Sc2ZrPd3 (space group Cmmm)
functional: r²SCAN
wavelength of the reflectance dip: 430 nm
minimum reflectance of the dip: 23 %

Mg4Sb2N (space group I4/mmm)
functional: r²SCAN
wavelength of the reflectance dip: 720 nm
minimum reflectance of the dip: 16 %

Ba₃Rh₂O₇ (space group I4/mmm)
functional: r²SCAN
wavelength of the reflectance dip: 420 nm
minimum reflectance of the dip: 11 %

Mg₂NiPd (space group Fm3̄m)
functional: r²SCAN
wavelength of the reflectance dip: 470 nm
minimum reflectance of the dip: 52 %

HfRh₂P₂ (space group P3̄m1)
functional: r²SCAN
wavelength of the reflectance dip: 570 nm
minimum reflectance of the dip: 43 %

YSc₃Rh (space group Pmmn)
functional: r²SCAN
wavelength of the reflectance dip: 440 nm
minimum reflectance of the dip: 42 %

Ca₂Zr₂BiSb (space group P4mm)
functional: r2SCAN+rVV10
wavelength of the reflectance dip: 590 nm
minimum reflectance of the dip: 31 %

Hf₃Zr (space group Imm2)
functional: r²SCAN
wavelength of the reflectance dip: 660 nm
minimum reflectance of the dip: 55 %

AgAu4Bi (space group F-43m)
functional: r²SCAN
wavelength of the reflectance dip: 460 nm
minimum reflectance of the dip: 46 %

Ru₂Zn₂P (space group P4/mbm)
functional: r²SCAN
wavelength of the reflectance dip: 520 nm
minimum reflectance of the dip: 44 %

MoNi₂B₄ (space group Immm)
functional: r²SCAN
wavelength of the reflectance dip: 560 nm
minimum reflectance of the dip: 45 %

Hf₆ZnGa₂ (space group P6̄2m)
functional: r²SCAN
wavelength of the reflectance dip: 570 nm
minimum reflectance of the dip: 54 %

RhZnGa₂ (space group Cmcm)
functional: r²SCAN
wavelength of the reflectance dip: 510 nm
minimum reflectance of the dip: 44 %

La₂Rh₃CuP₄ (space group P4̄m2)
functional: r²SCAN
wavelength of the reflectance dip: 510 nm
minimum reflectance of the dip: 34 %

ScMgRhPd (space group F-43m)
functional: r²SCAN
wavelength of the reflectance dip: 410 nm
minimum reflectance of the dip: 34 %

Sc₆GaBi₂ (space group P6̄2m)
functional: r²SCAN
wavelength of the reflectance dip: 500 nm
minimum reflectance of the dip: 37 %